Computed values

ZrHSI (space group No. 160) was studied in r²SCAN+rVV10 shifted to the HSE06 gap, where its optical absorption edge at 1 μm⁻¹ (direct transitions only) equals 2.85 eV, its theoretical absorption threshold measured from the band-gap energy equals 0.29 eV, its optical absorption edge at 10 μm⁻¹ (direct transitions only) equals 2.93 eV, its direct-transition absorption coefficient α(589 nm) equals 0.00 per μm and its maximum theoretical PV efficiency for a 0.5-micrometer-thick absorber (direct absorption only) equals 5.7 %.
Within r²SCAN shifted to the HSE06 gap, K2Li14Zr3O14 (space group Immm) is found to have an optical absorption edge at 1 μm⁻¹ (direct transitions only) of 6.28 eV, a theoretical absorption threshold measured from the band-gap energy of 0.15 eV, an optical absorption edge at 10 μm⁻¹ (direct transitions only) of 6.70 eV, a direct-transition absorption coefficient α(589 nm) of 0.00 per μm and a maximum theoretical PV efficiency for a 0.5-micrometer-thick absorber (direct absorption only) of 0.0 %.
Within r²SCAN shifted to the HSE06 gap, GaScO3 (space group No. 185) is found to have an optical absorption edge at 1 μm⁻¹ (direct transitions only) of 5.22 eV, a theoretical absorption threshold measured from the band-gap energy of 0.23 eV, an optical absorption edge at 10 μm⁻¹ (direct transitions only) of 5.94 eV, a direct-transition absorption coefficient α(589 nm) of 0.00 per μm and a maximum theoretical PV efficiency for a 0.5-micrometer-thick absorber (direct absorption only) of 0.0 %.
MnP2O7 (space group No. 176) was studied in r²SCAN+U shifted to the HSE06 gap, where its optical absorption edge at 1 μm⁻¹ (direct transitions only) equals 3.81 eV, its theoretical absorption threshold measured from the band-gap energy equals 0.09 eV, its optical absorption edge at 10 μm⁻¹ (direct transitions only) equals 3.89 eV, its direct-transition absorption coefficient α(589 nm) equals 0.00 per μm and its maximum theoretical PV efficiency for a 0.5-micrometer-thick absorber (direct absorption only) equals 0.2 %.
Within r²SCAN+rVV10 shifted to the HSE06 gap, AgCSO3F3 (space group R-3) is found to have an optical absorption edge at 1 μm⁻¹ (direct transitions only) of 5.61 eV, a theoretical absorption threshold measured from the band-gap energy of 0.89 eV, an optical absorption edge at 10 μm⁻¹ (direct transitions only) of 7.00 eV, a direct-transition absorption coefficient α(589 nm) of 0.00 per μm and a maximum theoretical PV efficiency for a 0.5-micrometer-thick absorber (direct absorption only) of 0.0 %.
Within r²SCAN+rVV10 shifted to the HSE06 gap, C7H3NO4Zn (space group Pna21) is found to have an optical absorption edge at 1 μm⁻¹ (direct transitions only) of 4.64 eV, a theoretical absorption threshold measured from the band-gap energy of 0.00 eV, an optical absorption edge at 10 μm⁻¹ (direct transitions only) of 5.00 eV, a direct-transition absorption coefficient α(589 nm) of 0.00 per μm and a maximum theoretical PV efficiency for a 0.5-micrometer-thick absorber (direct absorption only) of 0.0 %.
NiZnFrF6 (space group No. 74) was studied in r²SCAN+U shifted to the HSE06 gap, where its optical absorption edge at 1 μm⁻¹ (direct transitions only) equals 3.04 eV, its theoretical absorption threshold measured from the band-gap energy equals 0.11 eV, its optical absorption edge at 10 μm⁻¹ (direct transitions only) equals 3.37 eV, its direct-transition absorption coefficient α(589 nm) equals 0.00 per μm and its maximum theoretical PV efficiency for a 0.5-micrometer-thick absorber (direct absorption only) equals 4.1 %.
Within r²SCAN shifted to the HSE06 gap, Ti3O3N2 (space group No. 36) is found to have an optical absorption edge at 1 μm⁻¹ (direct transitions only) of 3.19 eV, a theoretical absorption threshold measured from the band-gap energy of 0.07 eV, an optical absorption edge at 10 μm⁻¹ (direct transitions only) of 3.40 eV, a direct-transition absorption coefficient α(589 nm) of 0.00 per μm and a maximum theoretical PV efficiency for a 0.5-micrometer-thick absorber (direct absorption only) of 2.8 %.
C13H15Cl2NO (space group No. 4) was studied in r²SCAN+rVV10 shifted to the HSE06 gap, where its optical absorption edge at 1 μm⁻¹ (direct transitions only) equals 5.28 eV, its theoretical absorption threshold measured from the band-gap energy equals 0.12 eV, its optical absorption edge at 10 μm⁻¹ (direct transitions only) equals 5.57 eV, its direct-transition absorption coefficient α(589 nm) equals 0.00 per μm and its maximum theoretical PV efficiency for a 0.5-micrometer-thick absorber (direct absorption only) equals 0.0 %.
MgTa2O6 (space group P321) was studied in r²SCAN shifted to the HSE06 gap, where its optical absorption edge at 1 μm⁻¹ (direct transitions only) equals 5.17 eV, its theoretical absorption threshold measured from the band-gap energy equals 0.04 eV, its optical absorption edge at 10 μm⁻¹ (direct transitions only) equals 5.36 eV, its direct-transition absorption coefficient α(589 nm) equals 0.00 per μm and its maximum theoretical PV efficiency for a 0.5-micrometer-thick absorber (direct absorption only) equals 0.0 %.
Cs2SnP2O8 (space group No. 147) was studied in r²SCAN shifted to the HSE06 gap, where its optical absorption edge at 1 μm⁻¹ (direct transitions only) equals 6.34 eV, its theoretical absorption threshold measured from the band-gap energy equals 0.59 eV, its optical absorption edge at 10 μm⁻¹ (direct transitions only) equals 6.63 eV, its direct-transition absorption coefficient α(589 nm) equals 0.00 per μm and its maximum theoretical PV efficiency for a 0.5-micrometer-thick absorber (direct absorption only) equals 0.0 %.
PrICl2 (space group P21/m) was studied in r²SCAN+rVV10 shifted to the HSE06 gap (remark: 4f levels left out), where its optical absorption edge at 1 μm⁻¹ (direct transitions only) equals 4.20 eV, its theoretical absorption threshold measured from the band-gap energy equals 0.27 eV, its optical absorption edge at 10 μm⁻¹ (direct transitions only) equals 4.67 eV, its direct-transition absorption coefficient α(589 nm) equals 0.00 per μm and its maximum theoretical PV efficiency for a 0.5-micrometer-thick absorber (direct absorption only) equals 0.0 %.
LiClO2 (space group No. 138) was studied in r²SCAN+rVV10 shifted to the HSE06 gap, where its optical absorption edge at 1 μm⁻¹ (direct transitions only) equals 5.31 eV, its theoretical absorption threshold measured from the band-gap energy equals 0.92 eV, its optical absorption edge at 10 μm⁻¹ (direct transitions only) equals 7.32 eV, its direct-transition absorption coefficient α(589 nm) equals 0.00 per μm and its maximum theoretical PV efficiency for a 0.5-micrometer-thick absorber (direct absorption only) equals 0.0 %.
Within r²SCAN shifted to the HSE06 gap, VUNaO6 (space group No. 14) is found to have an optical absorption edge at 1 μm⁻¹ (direct transitions only) of 3.89 eV, a theoretical absorption threshold measured from the band-gap energy of 0.04 eV, an optical absorption edge at 10 μm⁻¹ (direct transitions only) of 4.22 eV, a direct-transition absorption coefficient α(589 nm) of 0.00 per μm and a maximum theoretical PV efficiency for a 0.5-micrometer-thick absorber (direct absorption only) of 0.1 %.
Rb3LuCl6 (space group R-3) was studied in r²SCAN+rVV10 shifted to the HSE06 gap, where its optical absorption edge at 1 μm⁻¹ (direct transitions only) equals 6.63 eV, its theoretical absorption threshold measured from the band-gap energy equals 0.11 eV, its optical absorption edge at 10 μm⁻¹ (direct transitions only) equals 7.20 eV, its direct-transition absorption coefficient α(589 nm) equals 0.00 per μm and its maximum theoretical PV efficiency for a 0.5-micrometer-thick absorber (direct absorption only) equals 0.0 %.
C13H13O5PW (space group P-1) was studied in r²SCAN+rVV10 shifted to the HSE06 gap, where its optical absorption edge at 1 μm⁻¹ (direct transitions only) equals 3.75 eV, its theoretical absorption threshold measured from the band-gap energy equals 0.01 eV, its optical absorption edge at 10 μm⁻¹ (direct transitions only) equals 3.81 eV, its direct-transition absorption coefficient α(589 nm) equals 0.00 per μm and its maximum theoretical PV efficiency for a 0.5-micrometer-thick absorber (direct absorption only) equals 0.4 %.
NaClO2·3H2O (space group No. 2) was studied in r²SCAN+rVV10 shifted to the HSE06 gap, where its optical absorption edge at 1 μm⁻¹ (direct transitions only) equals 5.36 eV, its theoretical absorption threshold measured from the band-gap energy equals 0.47 eV, its optical absorption edge at 10 μm⁻¹ (direct transitions only) equals 7.30 eV, its direct-transition absorption coefficient α(589 nm) equals 0.00 per μm and its maximum theoretical PV efficiency for a 0.5-micrometer-thick absorber (direct absorption only) equals 0.0 %.
Li3TeI (space group No. 11) was studied in r²SCAN+rVV10 shifted to the HSE06 gap, where its optical absorption edge at 1 μm⁻¹ (direct transitions only) equals 4.16 eV, its theoretical absorption threshold measured from the band-gap energy equals 0.53 eV, its optical absorption edge at 10 μm⁻¹ (direct transitions only) equals 4.69 eV, its direct-transition absorption coefficient α(589 nm) equals 0.00 per μm and its maximum theoretical PV efficiency for a 0.5-micrometer-thick absorber (direct absorption only) equals 0.0 %.
Within r²SCAN shifted to the HSE06 gap, HfRbF5 (space group No. 64) is found to have an optical absorption edge at 1 μm⁻¹ (direct transitions only) of 9.51 eV, a theoretical absorption threshold measured from the band-gap energy of 0.40 eV, an optical absorption edge at 10 μm⁻¹ (direct transitions only) of 9.88 eV, a direct-transition absorption coefficient α(589 nm) of 0.00 per μm and a maximum theoretical PV efficiency for a 0.5-micrometer-thick absorber (direct absorption only) of 0.0 %.
Li5PS4Cl2 (space group No. 38) was studied in r²SCAN shifted to the HSE06 gap, where its optical absorption edge at 1 μm⁻¹ (direct transitions only) equals 4.46 eV, its theoretical absorption threshold measured from the band-gap energy equals 0.59 eV, its optical absorption edge at 10 μm⁻¹ (direct transitions only) equals 5.21 eV, its direct-transition absorption coefficient α(589 nm) equals 0.00 per μm and its maximum theoretical PV efficiency for a 0.5-micrometer-thick absorber (direct absorption only) equals 0.0 %.
Mn2Mg11O13 (space group No. 71) was studied in r²SCAN+U shifted to the HSE06 gap, where its optical absorption edge at 1 μm⁻¹ (direct transitions only) equals 5.22 eV, its theoretical absorption threshold measured from the band-gap energy equals 1.09 eV, its optical absorption edge at 10 μm⁻¹ (direct transitions only) equals 6.49 eV, its direct-transition absorption coefficient α(589 nm) equals 0.00 per μm and its maximum theoretical PV efficiency for a 0.5-micrometer-thick absorber (direct absorption only) equals 0.0 %.
AgInSe2O6 (space group No. 62) was studied in r²SCAN shifted to the HSE06 gap, where its optical absorption edge at 1 μm⁻¹ (direct transitions only) equals 5.12 eV, its theoretical absorption threshold measured from the band-gap energy equals 0.42 eV, its optical absorption edge at 10 μm⁻¹ (direct transitions only) equals 5.59 eV, its direct-transition absorption coefficient α(589 nm) equals 0.00 per μm and its maximum theoretical PV efficiency for a 0.5-micrometer-thick absorber (direct absorption only) equals 0.0 %.
MoH5C9O3F3 (space group No. 1) was studied in r²SCAN+rVV10 shifted to the HSE06 gap, where its optical absorption edge at 1 μm⁻¹ (direct transitions only) equals 4.13 eV, its theoretical absorption threshold measured from the band-gap energy equals 0.00 eV, its optical absorption edge at 10 μm⁻¹ (direct transitions only) equals 4.18 eV, its direct-transition absorption coefficient α(589 nm) equals 0.00 per μm and its maximum theoretical PV efficiency for a 0.5-micrometer-thick absorber (direct absorption only) equals 0.0 %.
Cs2GeSe3 (space group C2/m) was studied in r²SCAN+rVV10 shifted to the HSE06 gap, where its optical absorption edge at 1 μm⁻¹ (direct transitions only) equals 2.95 eV, its theoretical absorption threshold measured from the band-gap energy equals 0.28 eV, its optical absorption edge at 10 μm⁻¹ (direct transitions only) equals 3.45 eV, its direct-transition absorption coefficient α(589 nm) equals 0.00 per μm and its maximum theoretical PV efficiency for a 0.5-micrometer-thick absorber (direct absorption only) equals 5.1 %.